First-principles data

With r2SCAN, on the structure from HSE06, of the electrons alone, at long wavelengths, we obtain for Al2O2(O2) in C2/m a r2SCAN refractive index of 1.703 and a birefringence Δn (r2SCAN) of 0.178. Calculations on monoclinic ScOF with r2SCAN, on the structure from r2SCAN, of the electrons alone, at long wavelengths yield a r2SCAN refractive index of 1.873 and a birefringence Δn (r2SCAN) of 0.181.